First-principles data

Calculations on orthorhombic Ta₃Ru₂Pt intermetallic in Pmma, No. 51 with r2SCAN yield an interband ε2 (3 eV) of 21 and an interband ε2 (5 eV) of 14. With r2SCAN, we obtain for rhombohedral magnesium manganese tantalum nitride (Mg₄MnTa₃N₈) in R3̄m, No. 166 an interband ε2 (3 eV) of 3.6 and an interband ε2 (5 eV) of 3.4. Calculations on monoclinic niobium oxide (NbO₂) in P2/c, No. 13 with r2SCAN yield an interband ε2 (0.5 eV) of 25, an interband ε2 (0.75 eV) of 28, an interband ε2 (1 eV) of 20, an interband ε2 (1.25 eV) of 20, an interband ε2 (1.5 eV) of 14 and an interband ε2 (2 eV) of 5.6. With r2SCAN, we obtain for rhombohedral Ca₂Mg₃Ga intermetallic in R3̄m, No. 166 an interband ε2 (0.5 eV) of 94, an interband ε2 (0.75 eV) of 51, an interband ε2 (1 eV) of 34, an interband ε2 (1.25 eV) of 20, an interband ε2 (1.5 eV) of 17 and an interband ε2 (2 eV) of 10. With r2SCAN, we obtain for orthorhombic Ag₆AuZn intermetallic in Amm2, No. 38 an interband ε2 (0.5 eV) of 75, an interband ε2 (0.75 eV) of 26, an interband ε2 (1 eV) of 18, an interband ε2 (1.25 eV) of 24, an interband ε2 (1.5 eV) of 12 and an interband ε2 (2 eV) of 4.6. With r2SCAN+rVV10, we obtain for monoclinic Te in C2/m, No. 12 an interband ε2 (0.5 eV) of 315, an interband ε2 (0.75 eV) of 217, an interband ε2 (1 eV) of 127, an interband ε2 (1.25 eV) of 59, an interband ε2 (1.5 eV) of 28 and an interband ε2 (2 eV) of 9.0. Calculations on rhombohedral calcium hafnium sulfide (CaHf₄S₈) in R3̄m, No. 166 with r2SCAN yield an interband ε2 (3 eV) of 10 and an interband ε2 (5 eV) of 3.0. With r2SCAN, we obtain for monoclinic La₈Ag₂Sn intermetallic in C2/m, No. 12 an interband ε2 (3 eV) of 9.3 and an interband ε2 (5 eV) of 4.6. Calculations on BaCuZn4 in C2/m with r2SCAN yield an interband ε2 (0.5 eV) of 78, an interband ε2 (0.75 eV) of 45, an interband ε2 (1 eV) of 35, an interband ε2 (1.25 eV) of 31, an interband ε2 (1.5 eV) of 23 and an interband ε2 (2 eV) of 20. With r2SCAN, we obtain for tetragonal nickel platinum silicide (Ni₂PtSi₂) in P4/mbm, No. 127 an interband ε2 (3 eV) of 13 and an interband ε2 (5 eV) of 9.2. With r2SCAN, we obtain for orthorhombic ScRhZn intermetallic in Cmcm, No. 63 an interband ε2 (3 eV) of 16 and an interband ε2 (5 eV) of 9.1. With r2SCAN+rVV10, we obtain for tetragonal LaCuBi₂ intermetallic in P4/nmm, No. 129 an interband ε2 (3 eV) of 17 and an interband ε2 (5 eV) of 9.0. With r2SCAN+rVV10, we obtain for Ta2NiSe6 in C2/m an interband ε2 (3 eV) of 8.0 and an interband ε2 (5 eV) of 11. With r2SCAN, we obtain for V4AlC2P in P-6m2 an interband ε2 (0.5 eV) of 39, an interband ε2 (0.75 eV) of 31, an interband ε2 (1 eV) of 25, an interband ε2 (1.25 eV) of 32, an interband ε2 (1.5 eV) of 32 and an interband ε2 (2 eV) of 20. With r2SCAN, we obtain for Cu3AuIn in Imma an interband ε2 (0.5 eV) of 86, an interband ε2 (0.75 eV) of 49, an interband ε2 (1 eV) of 25, an interband ε2 (1.25 eV) of 17, an interband ε2 (1.5 eV) of 9.7 and an interband ε2 (2 eV) of 11. With r2SCAN, we obtain for orthorhombic MoNi₄Cu₂ intermetallic in Cmmm, No. 65 an interband ε2 (0.5 eV) of 80, an interband ε2 (0.75 eV) of 80, an interband ε2 (1 eV) of 55, an interband ε2 (1.25 eV) of 44, an interband ε2 (1.5 eV) of 36 and an interband ε2 (2 eV) of 33. Calculations on orthorhombic Cu₄In intermetallic in Imma, No. 74 with r2SCAN yield an interband ε2 (3 eV) of 10 and an interband ε2 (5 eV) of 6.2. With r2SCAN, we obtain for Y3CS2 in C2/m an interband ε2 (0.5 eV) of 2.9, an interband ε2 (0.75 eV) of 0.95, an interband ε2 (1 eV) of 0.75, an interband ε2 (1.25 eV) of 0.91, an interband ε2 (1.5 eV) of 1.3 and an interband ε2 (2 eV) of 2.1. Calculations on cubic Zr₇Zn intermetallic in Fm3̄m, No. 225 with r2SCAN yield an interband ε2 (3 eV) of 16 and an interband ε2 (5 eV) of 6.1. With r2SCAN, we obtain for cubic ScZrFeCu intermetallic in F4̄3m, No. 216 an interband ε2 (0.5 eV) of 75, an interband ε2 (0.75 eV) of 31, an interband ε2 (1 eV) of 22, an interband ε2 (1.25 eV) of 24, an interband ε2 (1.5 eV) of 20 and an interband ε2 (2 eV) of 14. With r2SCAN, we obtain for orthorhombic Ti₂TaMo₃ intermetallic in Cmmm, No. 65 an interband ε2 (3 eV) of 18 and an interband ε2 (5 eV) of 16. Calculations on monoclinic Ca₃Pd₂Au₂ intermetallic in C2/m, No. 12 with r2SCAN yield an interband ε2 (3 eV) of 5.9 and an interband ε2 (5 eV) of 6.4. Calculations on tetragonal Mg₅AgZn₄ intermetallic in P4/mmm, No. 123 with r2SCAN yield an interband ε2 (3 eV) of 5.3 and an interband ε2 (5 eV) of 1.4. With r2SCAN+rVV10, we obtain for orthorhombic strontium palladium arsenide (Sr₃PdAs₄) in Immm, No. 71 an interband ε2 (0.5 eV) of 2.6, an interband ε2 (0.75 eV) of 4.8, an interband ε2 (1 eV) of 3.8, an interband ε2 (1.25 eV) of 7.7, an interband ε2 (1.5 eV) of 14 and an interband ε2 (2 eV) of 7.0.